Computed values

Calculations on ordered ScSn0.5Ge0.5 (C2/m) with PET-MAD, harmonic, at constant volume, on a structure that the potential relaxed and DFT didn't yield a harmonic heat capacity at 298 K by a learned potential of 47.0 J/(mol K).

With PBEsol+DMFT, we obtain for CuAl2-type iron digermanide (FeGe2) (+4.5% [110]/[001] shear strain) an electronic heat capacity coefficient γ of 26.508 mJ/(mol K²).

Calculations on lithium hexafluorophosphate (LiPF6) (R-3) with r2SCAN meta-GGA yield an isochoric heat capacity (50 K) of 28.0 J/(mol K), an isochoric heat capacity (100 K) of 56.8 J/(mol K), an isochoric heat capacity (200 K) of 108.0 J/(mol K), an isochoric heat capacity (298 K) of 141.6 J/(mol K), an isochoric heat capacity (600 K) of 180.0 J/(mol K) and an isochoric heat capacity (1000 K) of 192.0 J/(mol K).

Calculations on SeBr2Cl3F6 (C2/m) with r2SCAN+rVV10 yield an energy above hull of 106 meV/atom, a cohesive energy of 2.25 eV/atom, a states at Fermi level of 0.11 per eV per atom, an unenhanced Sommerfeld coefficient of 3.1 mJ/(mol K²) and a density of 2.85 g/cm³.

Calculations on Pr2Be2GeO7 (P-421m) with r2SCAN meta-GGA yield an isochoric heat capacity (50 K) of 25 J/(mol K), an isochoric heat capacity (100 K) of 77 J/(mol K), an isochoric heat capacity (200 K) of 158 J/(mol K), an isochoric heat capacity (298 K) of 209 J/(mol K), an isochoric heat capacity (600 K) of 269 J/(mol K) and an isochoric heat capacity (1000 K) of 287 J/(mol K).

Calculations on Mg2RhPt (P4/mmm) with r2SCAN meta-GGA yield an energy above hull of 15 meV/atom, a cohesive energy of 4.36 eV/atom, a states at Fermi level of 0.30 per eV per atom, an unenhanced Sommerfeld coefficient of 2.84 mJ/(mol K²), a density of 9.58 g/cm³ and a formation energy with spin-orbit coupling of -0.699 eV/atom.

With r2SCAN+U, we obtain for CeCr(BO3)2 (R-3) an isochoric heat capacity (50 K) of 23 J/(mol K), an isochoric heat capacity (100 K) of 62 J/(mol K), an isochoric heat capacity (200 K) of 121 J/(mol K), an isochoric heat capacity (298 K) of 158 J/(mol K), an isochoric heat capacity (600 K) of 211 J/(mol K) and an isochoric heat capacity (1000 K) of 233 J/(mol K).

With r2SCAN meta-GGA, we obtain for La2CoNi2 (C2/m) an energy above hull of 85 meV/atom, a cohesive energy of 4.50 eV/atom, a states at Fermi level of 0.67 per eV per atom, an unenhanced Sommerfeld coefficient of 7.85 mJ/(mol K²) and a density of 7.19 g/cm³.

Calculations on Ti2NbGe2Si4 (C222) with PBEsol+DMFT yield an electronic heat capacity coefficient γ of 7.389 mJ/(mol K²).

With r2SCAN meta-GGA, we obtain for Ca2AuAl (P21/m) an energy above hull of 61 meV/atom, a cohesive energy of 3.34 eV/atom, a states at Fermi level of 0.66 per eV per atom, an unenhanced Sommerfeld coefficient of 6.24 mJ/(mol K²), a density of 4.68 g/cm³ and a formation energy with spin-orbit coupling of -0.559 eV/atom.

Calculations on Mg5NiAu6 (Immm) with r2SCAN meta-GGA yield an energy above hull of 39 meV/atom, a cohesive energy of 3.30 eV/atom, a states at Fermi level of 0.34 per eV per atom, an unenhanced Sommerfeld coefficient of 9.7 mJ/(mol K²), a density of 11.25 g/cm³ and a formation energy with spin-orbit coupling of -0.498 eV/atom.

Calculations on Hf2Fe3Sn (P63/mmc) with r2SCAN meta-GGA yield an energy above hull of 36 meV/atom, a cohesive energy of 5.23 eV/atom, a states at Fermi level of 0.50 per eV per atom, an unenhanced Sommerfeld coefficient of 7.02 mJ/(mol K²), a density of 11.1 g/cm³ and a formation energy with spin-orbit coupling of -0.232 eV/atom.

Calculations on Ba3SrIr2O9 (C2/c) with r2SCAN meta-GGA yield an isochoric heat capacity (50 K) of 92 J/(mol K), an isochoric heat capacity (100 K) of 171 J/(mol K), an isochoric heat capacity (200 K) of 266 J/(mol K), an isochoric heat capacity (298 K) of 310 J/(mol K), an isochoric heat capacity (600 K) of 356 J/(mol K) and an isochoric heat capacity (1000 K) of 368 J/(mol K).

With r2SCAN meta-GGA, we obtain for Sc2TaRu3 (P4/mmm) an energy above hull of 20 meV/atom, a cohesive energy of 6.48 eV/atom, a states at Fermi level of 0.26 per eV per atom, an unenhanced Sommerfeld coefficient of 3.66 mJ/(mol K²), a density of 9.86 g/cm³ and a formation energy with spin-orbit coupling of -0.668 eV/atom.

Calculations on AlIrF6 (R-3) with PET-OMAD-S (machine-learned potential) yield a mean linear thermal expansion coefficient at 300 K of 16.52 10⁻⁶/K, a mean Grüneisen parameter at 300 K of 0.688, a heat capacity at constant pressure at 300 K of 157.84 J/(mol K) and an entropy at 298.15 K of 160.40 J/(mol K).

Calculations on CaAl11 (I41/amd) with r2SCAN meta-GGA yield an energy above hull of 52 meV/atom, a cohesive energy of 3.50 eV/atom, a states at Fermi level of 0.46 per eV per atom, an unenhanced Sommerfeld coefficient of 13.1 mJ/(mol K²) and a density of 2.57 g/cm³.

Calculations on Cs2RbIrCl6 (Fm-3m) with r2SCAN+rVV10 yield a vibrational entropy (50 K) of 109 J/(mol K), a vibrational entropy (100 K) of 213 J/(mol K), a vibrational entropy (200 K) of 353 J/(mol K), a vibrational entropy (298 K) of 445 J/(mol K), a vibrational entropy (600 K) of 614 J/(mol K) and a vibrational entropy (1000 K) of 741 J/(mol K).

Calculations on Lu3Os4Si13 (Pm-3n) with r2SCAN, harmonic, at constant volume yield a harmonic heat capacity at 298 K by r2SCAN of 442 J/(mol K).

Calculations on vanadium ditelluride (VTe2) (P63mc) ((0001) in-plane biaxial strain of +2.25%, no out-of-plane cell relaxation) with PBEsol+DMFT yield an electronic heat capacity coefficient γ of 17.844 mJ/(mol K²).

With r2SCAN meta-GGA, we obtain for strontium chlorapatite (Sr5(PO4)3Cl) an isochoric heat capacity (50 K) of 88 J/(mol K), an isochoric heat capacity (100 K) of 204 J/(mol K), an isochoric heat capacity (200 K) of 315 J/(mol K), an isochoric heat capacity (298 K) of 378 J/(mol K), an isochoric heat capacity (600 K) of 468 J/(mol K) and an isochoric heat capacity (1000 K) of 500 J/(mol K).

Calculations on V2Mo2Al (C2/m) with r2SCAN meta-GGA yield an energy above hull of 99 meV/atom, a cohesive energy of 4.99 eV/atom, a states at Fermi level of 0.58 per eV per atom, an unenhanced Sommerfeld coefficient of 6.80 mJ/(mol K²) and a density of 7.30 g/cm³.

With PBEsol+DMFT, we obtain for SrNi2P2 (I4/mmm) ((110) in-plane biaxial strain of +2.4%, no out-of-plane cell relaxation) an electronic heat capacity coefficient γ of 8.410 mJ/(mol K²).

With r2SCAN meta-GGA, we obtain for AgPtF6 (P-1) a vibrational entropy (50 K) of 28.0 J/(mol K), a vibrational entropy (100 K) of 73.6 J/(mol K), a vibrational entropy (200 K) of 153.6 J/(mol K), a vibrational entropy (298 K) of 215.2 J/(mol K), a vibrational entropy (600 K) of 340.8 J/(mol K) and a vibrational entropy (1000 K) of 439.2 J/(mol K).

Calculations on Ta2Ge (I4/mcm) with DFT (PBEsol) yield a lowest optical phonon at the zone centre (negative if imaginary) of 76.50 cm⁻¹, a mean linear thermal expansion coefficient at 300 K of 6.636 10⁻⁶/K, a mean Grüneisen parameter at 300 K of 1.780, a heat capacity at constant pressure at 300 K of 72.60 J/(mol K) and an entropy at 298.15 K of 103.89 J/(mol K).

With r2SCAN meta-GGA, we obtain for β-Ca2SiO4 (P21/c) an isochoric heat capacity (50 K) of 15.4 J/(mol K), an isochoric heat capacity (100 K) of 53.2 J/(mol K), an isochoric heat capacity (200 K) of 101.5 J/(mol K), an isochoric heat capacity (298 K) of 126.7 J/(mol K), an isochoric heat capacity (600 K) of 157.5 J/(mol K) and an isochoric heat capacity (1000 K) of 168.0 J/(mol K). As measured, Ca2SiO4 (P21/c) has a heat capacity of 128.8 J/(mol K) (β (larnite), 298 K).

Calculations on ScSn5 (Cmmm) with r2SCAN meta-GGA yield an energy above hull of 173 meV/atom, a cohesive energy of 3.45 eV/atom, a states at Fermi level of 0.59 per eV per atom, an unenhanced Sommerfeld coefficient of 8.40 mJ/(mol K²), a density of 6.90 g/cm³ and a formation energy with spin-orbit coupling of -0.061 eV/atom.

With a learned potential, harmonic, on a structure that the potential relaxed and DFT didn't, we obtain for SrRuO4 (I41/a) a ratio of the lowest phonon gap's upper edge to its lower (1 if there is no gap) by a learned potential of 2, a zero-point energy by a learned potential of 59.9 meV per atom and a vibrational entropy at 298 K by a learned potential of 150.6 J/(mol K).

With r2SCAN, quasi-harmonic to first order, at constant pressure, with the electrons' part, if any, we obtain for ZrZnGa2 (P4/mmm) a heat capacity at constant pressure at 300 K by r2SCAN of 97.6 J/(mol K).

With PBEsol+DMFT, we obtain for Ti2CrIr2CuGa2 (P-4m2) (under uniaxial strain of +1.5% in the [100] direction) an electronic heat capacity coefficient γ of 42.016 mJ/(mol K²).

With PET-OMAD-S (machine-learned potential), we obtain for scandium monosulfide (ScS) (P63/mmc) a lowest optical phonon at the zone centre (negative if imaginary) of 207.4 cm⁻¹, a mean linear thermal expansion coefficient at 300 K of 13.83 10⁻⁶/K, a thermal expansion coefficient across the c axis at 300 K of 12.68 10⁻⁶/K, a thermal expansion coefficient along the c axis at 300 K of 16.14 10⁻⁶/K, a mean Grüneisen parameter at 300 K of 1.836 and a heat capacity at constant pressure at 300 K of 45.86 J/(mol K).

Calculations on Ca2PbAlF9 (P-1) with r2SCAN+rVV10 yield an isochoric heat capacity (50 K) of 51 J/(mol K), an isochoric heat capacity (100 K) of 127 J/(mol K), an isochoric heat capacity (200 K) of 228 J/(mol K), an isochoric heat capacity (298 K) of 272 J/(mol K), an isochoric heat capacity (600 K) of 309 J/(mol K) and an isochoric heat capacity (1000 K) of 318 J/(mol K).

With PBEsol+DMFT, we obtain for HfFe3Al2 (Cmmm) an electronic heat capacity coefficient γ of 30.582 mJ/(mol K²).